DFT results

Crystal, Space group, Theory, Result
InSiSe3, P-31m, r²SCAN+rVV10, mean Bader charge (In) 1.20 e; mean Bader charge (Si) 1.66 e; mean Bader charge (Se) -0.95 e
NbPdBi, I4/mmm, r²SCAN, mean Bader charge (Nb) 0.80 e; mean Bader charge (Pd) -0.77 e; mean Bader charge (Bi) -0.03 e
Ca-Mg-Ag compound CaMgAg2, P4/mmm, r²SCAN, mean Bader charge (Ca) 1.33 e; mean Bader charge (Mg) 1.51 e; mean Bader charge (Ag) -1.42 e
BiCrGeO6, P42nm, r²SCAN+U, mean Bader charge (Bi) 2.66 e; mean Bader charge (Cr) 1.94 e; mean Bader charge (Ge) 2.56 e; mean Bader charge (O) -1.19 e
Mg6Ge2Si, Immm, r²SCAN, mean Bader charge (Mg) 1.55 e; mean Bader charge (Ge) -3.09 e; mean Bader charge (Si) -3.14 e
Ca-Cu-Zn compound Ca2CuZn5, Cmcm, r²SCAN, mean Bader charge (Ca) 1.38 e; mean Bader charge (Cu) -0.81 e; mean Bader charge (Zn) -0.39 e
RbTlCuI3 (rubidium thallium copper iodide), Cmcm, r²SCAN+rVV10, mean Bader charge (Rb) 0.82 e; mean Bader charge (Tl) 0.59 e; mean Bader charge (Cu) 0.36 e; mean Bader charge (I) -0.59 e
NbWB2 (niobium tungsten boride), Amm2, r²SCAN, mean Bader charge (Nb) 1.25 e; mean Bader charge (W) 0.60 e; mean Bader charge (B) -0.92 e
Ag-Au-Zn compound AgAu3Zn4, R-3m, r²SCAN, mean Bader charge (Ag) -0.10 e; mean Bader charge (Au) -0.71 e; mean Bader charge (Zn) 0.56 e
Lu5Y3O12 (lutetium yttrium oxide), I2_12_12_1, r²SCAN, mean Bader charge (Lu) 2.18 e; mean Bader charge (Y) 2.22 e; mean Bader charge (O) -1.46 e
Ba2LaRuO6, C2/m, r²SCAN, mean Bader charge (Ba) 1.58 e; mean Bader charge (La) 2.07 e; mean Bader charge (Ru) 2.15 e; mean Bader charge (O) -1.23 e
MnPS3, C2/m, r²SCAN+rVV10, mean Bader charge (Mn) 1.26 e; mean Bader charge (P) 1.29 e; mean Bader charge (S) -0.85 e
Y-Ag-Al compound YAgAl2, Cmcm, r²SCAN, mean Bader charge (Y) 1.56 e; mean Bader charge (Ag) -1.85 e; mean Bader charge (Al) 0.14 e
wurtzite CuH, -, r²SCAN, mean Bader charge (Cu) 0.39 e; mean Bader charge (H) -0.39 e
ordered ScSn0.5Ge0.5, P2_1/m, r²SCAN, mean Bader charge (Sc) 1.46 e; mean Bader charge (Sn) -1.31 e; mean Bader charge (Ge) -1.61 e
KScGe2Cl8, P-1, r²SCAN+rVV10, mean Bader charge (K) 0.87 e; mean Bader charge (Sc) 2.01 e; mean Bader charge (Ge) 1.19 e; mean Bader charge (Cl) -0.66 e
ScNiPtZn, F-43m, r²SCAN, mean Bader charge (Sc) 1.61 e; mean Bader charge (Ni) -0.40 e; mean Bader charge (Pt) -1.49 e; mean Bader charge (Zn) 0.28 e
CaMgO2 (calcium magnesium oxide), Pmmn, r²SCAN, mean Bader charge (Ca) 1.50 e; mean Bader charge (Mg) 1.74 e; mean Bader charge (O) -1.62 e
CuPO4, C2/c, r²SCAN, mean Bader charge (Cu) 1.43 e; mean Bader charge (P) 3.86 e; mean Bader charge (O) -1.32 e
SbTe5, P2/m, r²SCAN+rVV10, mean Bader charge (Sb) 0.50 e; mean Bader charge (Te) -0.10 e
Nb5CrRu10B4 (niobium chromium ruthenium boride), P4/m, r²SCAN, mean Bader charge (Nb) 1.34 e; mean Bader charge (Cr) 0.81 e; mean Bader charge (Ru) -0.64 e; mean Bader charge (B) -0.28 e
WO3 (tungsten oxide), Im-3, r²SCAN, mean Bader charge (W) 3.25 e; mean Bader charge (O) -1.08 e
U-Ni-Zn compound UNiZn, P-62m, r²SCAN, mean Bader charge (U) 1.14 e; mean Bader charge (Ni) -0.91 e; mean Bader charge (Zn) -0.23 e
Na4CoIr3S8 (sodium cobalt iridium sulfide), R-3m, r²SCAN, mean Bader charge (Na) 0.86 e; mean Bader charge (Co) 0.83 e; mean Bader charge (Ir) 0.58 e; mean Bader charge (S) -0.75 e
Nb6RhGa, Pm-3, r²SCAN, mean Bader charge (Nb) 0.45 e; mean Bader charge (Rh) -1.73 e; mean Bader charge (Ga) -0.94 e
Ca2ZrPt3Ge4 (calcium zirconium platinum germanide), P-4m2, r²SCAN, mean Bader charge (Ca) 1.44 e; mean Bader charge (Zr) 1.56 e; mean Bader charge (Pt) -1.31 e; mean Bader charge (Ge) -0.13 e
RbAuS3 (rubidium gold sulfide), C2/c, r²SCAN+rVV10, mean Bader charge (Rb) 0.85 e; mean Bader charge (Au) 0.05 e; mean Bader charge (S) -0.30 e
C18H13BrS, P-1, r²SCAN+rVV10, mean Bader charge (C) -0.04 e; mean Bader charge (H) 0.05 e; mean Bader charge (S) 0.11 e; mean Bader charge (Br) -0.11 e
V-Rh-Cu compound V2Rh9Cu, P4/mmm, r²SCAN, mean Bader charge (V) 1.31 e; mean Bader charge (Rh) -0.32 e; mean Bader charge (Cu) 0.22 e
C20H11Br2NO2, P-1, r²SCAN+rVV10, mean Bader charge (C) 0.15 e; mean Bader charge (H) 0.07 e; mean Bader charge (O) -1.19 e; mean Bader charge (N) -1.27 e; mean Bader charge (Br) -0.06 e
CsNa2Y2(BO3)(PO4)2, Cmcm, r²SCAN, mean Bader charge (Cs) 0.91 e; mean Bader charge (Na) 0.89 e; mean Bader charge (Y) 2.31 e; mean Bader charge (B) 2.40 e; mean Bader charge (P) 3.87 e; mean Bader charge (O) -1.59 e
C14H18N12NiO8, P-1, r²SCAN+rVV10, mean Bader charge (Ni) 1.34 e; mean Bader charge (C) 0.77 e; mean Bader charge (O) -1.26 e; mean Bader charge (N) -0.70 e; mean Bader charge (H) 0.35 e